First-principles data

| compound | symmetry | system | functional | remark | result |
|---|---|---|---|---|---|
| Cl4Cs2NpO2 | C2/m | - | r2SCAN+U | - | per-atom electron population of the occupied Cs(5p) states 6.0; cesium 5p band centre (filled states only, valence band top at zero) -5.91 eV; per-atom electron population of the occupied Np(6d) states 1.8; neptunium 6d band centre (filled states only, valence band top at zero) -2.69 eV; per-atom electron population of the occupied Np(5f) states 3.8; neptunium 5f band centre (filled states only, valence band top at zero) -1.31 eV |
| Ba3Mn2O9Ru | R3m | - | r2SCAN+U | - | magnetic moment 0.0 μ_B/atom |
| Mg2HfZrN4 | P2/m | -2% biaxial strain in the (001) plane | r2SCANh | - | theoretical Eg 2.0 eV |
| F5Rb2Y | Pnma | - | r2SCAN | - | E_hull 0.0 meV per atom; crystal binding energy relative to isolated atoms 5.00 eV per atom; mass per unit volume 4.15 g/cm3 |
| HfSc6Zr | Pm | superlattice with 1/1 periodicity | PET-OMAD-S (machine-learned potential) | - | formation enthalpy 0.0 eV per atom |
| In2Sb4Se4Te5 | - | germanium atom occupying an antimony lattice site (GeSb) (site 3 of 4) in a sheet, 12.5% Ge doping | r2SCAN | - | out-of-plane distance between the outermost atoms 7.186 angstrom; mean dopant-site bond length (CN = 6) 2.991 angstrom; per-atom area change ΔA/A0 -0.531 % |
| K3(B12H12)Br | R-3m | electrons | r2SCAN + spin-orbit coupling | - | S (600 K, doping 1e+18 cm⁻³) -479 uV/K; S (600 K, doping 1e+19 cm⁻³) -284 uV/K; S (600 K, doping 1e+20 cm⁻³) -114 uV/K |
| GaIn5Y2 | Pbam | - | r2SCAN | - | worst-axis ρ0λ 14.4 ×10⁻¹⁶ Ω m² |
| Ba2CaNpS6 | P21/c | - | r2SCAN+rVV10 | - | E_hull 84 meV per atom; crystal binding energy relative to isolated atoms 5.01 eV per atom; mass per unit volume 4.57 g/cm3; SOC-corrected formation energy -2.023 eV per atom |
| Ga5PAs4 | I-4 | - | PBEsol | - | lowest ω_opt(Γ) (< 0 if imaginary) 89.24 cm^-1 |
| cubic gallium phosphide (111)B contacted by rhombohedral PtCoO2(0001) | - | - | r2SCAN+rVV10 with HSE06 band edges | this method failed a lab check: a barrier's change between two metals on one substrate | φBn 1.27 eV; φBp 0.945 eV |
| Li4MnNp3Se8 | R-3m | - | r2SCAN | - | shortest Mn–Se distance 2.80 angstrom; shortest Li–Se distance 2.82 angstrom; shortest Np–Se distance 2.88 angstrom |
| Br3ClGe | Pmn2_1 | - | r2SCAN+rVV10 | - | valence-band separation Ev1 − Ev2 0.00 eV |
| Al4Ga2P3Sb3 | P-4m2 | - | PBEsol | - | theoretical Eg^dir 0.397 eV |
| KLiPu2O4 | Cmcm | - | r2SCAN | - | E_hull 13 meV per atom; crystal binding energy relative to isolated atoms 5.33 eV per atom; mass per unit volume 7.99 g/cm3; SOC-corrected formation energy -2.774 eV per atom |
| C14H13Cl2NO4 | P-1 | - | r2SCAN+rVV10 | - | E_hull 334 meV per atom; crystal binding energy relative to isolated atoms 4.84 eV per atom; mass per unit volume 1.59 g/cm3 |